Computed values

crystal	space group	theory	remark	result
Cs5GdO4	P21/m	r2SCAN	-	cell volume V (20 atoms) 545.2 Å³; volume per atom 27.26 Å³
Rb2NaTa3O9	P-3m1	PBEsol	-	cell volume V 192.3 Å³; number of atoms in the cell 15
Fe5NiAl6	Cmmm	EAM (force field)	-	cell volume V 322.0 Å³; number of formula units Z 2
ordered Sr0.5Ca0.5MnBi2	P4mm	PET-OMat-S (machine-learned potential)	not the ground state	cell volume V (8 atoms) 232.2 Å³; volume per atom 29.02 Å³
ordered Ge0.125Si0.875	I-42m	PET-MAD-S 1.6 (machine-learned potential)	-	cell volume V 327.4 Å³; number of atoms in the cell 16
C10H9N3O4	P-1	r2SCAN+rVV10	-	cell volume V 478.4 Å³; number of formula units Z 2; volume per atom 9.200 Å³
full-Heusler Ru2MnGe	-	r2SCANh	-	cell volume V (16 atoms) 212.5 Å³
AuICl6	P-1	r2SCAN+rVV10	-	cell volume V (8 atoms) 221.2 Å³; volume per atom 27.65 Å³
SrCo2Pb2	I4/mmm	HSE06	-	cell volume V 222.3 Å³; number of formula units Z 2; volume per atom 22.23 Å³
MgHg3Se4	Pc	r2SCAN	-	cell volume V 460.1 Å³; number of formula units Z 2; volume per atom 28.76 Å³
quartz (silicon dioxide)	P3221	rigid-ion Morse (force field)	-	cell volume V (9 atoms) 114.1 Å³
Sc2Rh5ZnB2	P4/mbm	r2SCAN	-	cell volume V (Z = 2) 261.4 Å³; volume per atom 13.07 Å³
Li3Ga	Fm-3m	LDA	-	cell volume V (16 atoms) 238.3 Å³
CuP2	P21/c	revTPSS	-	cell volume V 188.0 Å³; number of formula units Z 4
LaNiRuGe2	I-4m2	TM	-	cell volume V (Z = 2) 176.0 Å³; volume per atom 17.60 Å³
magnesium ditelluride (MgTe2)	P-3m1	rev-vdW-DF2	-	cell volume V (Z = 1) 85.89 Å³